We ran r2SCAN on tetragonal Sc$_4$Ca in No. 139 and found that its average volume per atom is 28 Å3/atom.
When Pd3NiAu2 in P4/mmm (spins alternating (100) planes) is calculated with PBEsol, the average volume per atom is 15 Å3/atom.
We ran r2SCAN on InGaPSb in Cc and found that its average volume per atom is 27 Å3/atom.
We ran PET-MAD-S 1.6 (machine-learned potential) on orthorhombic Al$_3$ScN$_4$ in No. 38 (at 10 GPa) and found that its average volume per atom is 11 Å3/atom.